Crystal, Space group, Method, rms vibrational amplitude of chromium along a single axis at T = 0 K [angstrom], rms vibrational amplitude of titanium along a single axis at T = 0 K [angstrom], rms vibrational amplitude of fluorine along a single axis at T = 0 K [angstrom]
CrTiF6, P-1, r2SCAN+U, 0.038, 0.040, 0.063